First-principles data

crystal  symmetry  system  method  total (electronic + ionic) dielectric constant
Al2BiS4  No. 126  -  r2SCAN meta-GGA  13
double perovskite FeCa2SbO6  -  -  r2SCAN+U and HSE06  19
InRbBr3  No. 44  -  r2SCAN meta-GGA  6
InAlSb2  R3m  -  r2SCAN and r2SCAN+rVV10  14
Li7O2Cl3  No. 139  with the lattice vectors of Li7O2Br3  r2SCAN meta-GGA  39
Zn4P6N12Se  No. 217  -  r2SCAN meta-GGA  8
tetragonal YNbO4  I41/a  -  r2SCAN meta-GGA  19
CsRbMg2P2  P4mm  -  r2SCAN meta-GGA  10
TlClO3  R3m  -  r2SCAN meta-GGA  16
V3Ga2O8  No. 15  -  r2SCAN+U and HSE06  15
Cs2Li2MgZnS4  C222  -  DFT (PBEsol)  9
SnHfS3  No. 62  -  r2SCAN and r2SCAN+rVV10  21